At the r2SCAN level, Ga2Al3SI9 (P-1) shows a volume of 40.1 Å³ per atom.
At the r2SCAN level, inverse Heusler Fe₂CoSi (110) (top layer Fe₂CoSi, then Fe₂CoSi) shows a surface energy of 2.31 J/m².